DFT results

Calculations on SrCu3O4 [No. 47] with rev-vdW-DF2 yield a unit cell volume (Z = 1) of 105.7 Å³. With TM, we obtain for Sr3YO [No. 221] a unit cell volume of 158.0 Å³, a number of atoms in the cell of 5 and a volume per atom of 31.59 Å³. With DFT (r2SCAN), we obtain for Mg3ZrNi8Ga3Ge [Pm-3m] a unit cell volume (16 atoms) of 206.4 Å³ and a volume per atom of 12.90 Å³. With MACE-MPA-0 (machine-learned potential), we obtain for Co21Ga2B6 [No. 225] a unit cell volume (116 atoms) of 1150 Å³. With SCAN+rVV10, we obtain for ZnIn2GeO6 [R-3] a unit cell volume (hexagonal axes) of 329.6 Å³ and a number of atoms in the cell of 30. Calculations on ScZn2Se3F [No. 187] with DFT (PBEsol) yield a unit cell volume of 119.5 Å³ and a number of formula units Z of 1. Calculations on Cd2P3I [No. 15] with PET-OMat-S+D3(BJ) (machine-learned potential) yield a unit cell volume of 561.0 Å³, a number of formula units Z of 4 and a volume per atom of 23.37 Å³. Calculations on ZrPd2In [P4/mmm] with PET-MAD-S 1.6 (machine-learned potential) yield a unit cell volume (4 atoms) of 73.85 Å³. Calculations on Cs2TiPCl [P-6m2] with PET-OMat-S (machine-learned potential) yield a unit cell volume (Z = 1) of 190.2 Å³. With DFT (r2SCAN), we obtain for AlMo3O6 [No. 1] a unit cell volume of 228.6 Å³ and a number of atoms in the cell of 20. With PET-OMat-S (machine-learned potential), we obtain for Li7VO6 [No. 146] a unit cell volume (hexagonal axes) of 371.5 Å³, a number of atoms in the cell of 42 and a volume per atom of 8.846 Å³. With MS1, we obtain for TiSi2C3 [No. 156] a unit cell volume of 67.97 Å³, a number of atoms in the cell of 6 and a volume per atom of 11.33 Å³. With DFT (r2SCAN), we obtain for CsTi2OSe2 [No. 123] a unit cell volume of 134.7 Å³ and a number of atoms in the cell of 6. With r2SCAN+U+rVV10, we obtain for RbIn2TiI6 [No. 1] a unit cell volume of 422.3 Å³ and a number of formula units Z of 1. With DFT (r2SCAN), we obtain for Ta2WTi [No. 225] a unit cell volume (Z = 4) of 273.2 Å³. Calculations on Co2FeNi [No. 25] with SevenNet-l3i5 (machine-learned potential) yield a unit cell volume of 44.19 Å³ and a number of formula units Z of 1. Calculations on SrW2O6 [No. 162] with DFT (PBEsol) yield a unit cell volume of 127.6 Å³ and a number of formula units Z of 1. With SevenNet-l3i5 (machine-learned potential), we obtain for FeMnB8 [P2/m] a unit cell volume (Z = 1) of 72.64 Å³ and a volume per atom of 7.264 Å³. Calculations on Y2AgAl [Fm-3m] with DFT (r2SCAN) yield a unit cell volume (Z = 4) of 385.9 Å³ and a volume per atom of 24.12 Å³. With DFT (r2SCAN), we obtain for Sr4SSe3 [No. 166] a unit cell volume (hexagonal axes, 24 atoms) of 720.4 Å³. Calculations on AuIn31Sn16S16 [No. 1] with r2SCAN+rVV10 yield a unit cell volume of 1942 Å³, a number of formula units Z of 1 and a volume per atom of 30.34 Å³. With DFT (PBEsol), we obtain for Au3Ag2In [Pmmn] a unit cell volume (12 atoms) of 209.5 Å³. Calculations on Ta6W5Nb [Immm] with hybrid DFT (HSE06) yield a unit cell volume (Z = 2) of 406.1 Å³ and a volume per atom of 16.92 Å³. Calculations on In4Sn [No. 12] with hybrid DFT (HSE06) yield a unit cell volume (10 atoms) of 268.5 Å³. Calculations on PdBi [No. 194] with DFT (PBEsol) yield a unit cell volume (Z = 2) of 88.49 Å³. Calculations on CsGaSe2 [No. 15] with r2SCAN+SOC yield a unit cell volume of 559.7 Å³ and a number of atoms in the cell of 16. With PET-OMat-S (machine-learned potential), we obtain for Sr3Al2As4 [No. 15] a unit cell volume (Z = 4) of 990.1 Å³. With rev-vdW-DF2, we obtain for CuSnZn2O4 [No. 44] a unit cell volume (16 atoms) of 252.8 Å³. Calculations on HfFeH [No. 51] with rVV10 yield a unit cell volume (6 atoms) of 68.72 Å³. Calculations on Dy3GaO6 [No. 36] with DFT (r2SCAN) yield a unit cell volume (Z = 4) of 528.8 Å³. Calculations on La2Cu2O5 [No. 55] with DFT (PBEsol) yield a unit cell volume of 216.7 Å³ and a number of atoms in the cell of 18. Calculations on yttrium dialuminide (YAl2) [No. 141] with DFT (r2SCAN) yield a unit cell volume of 271.3 Å³, a number of formula units Z of 4 and a volume per atom of 22.61 Å³.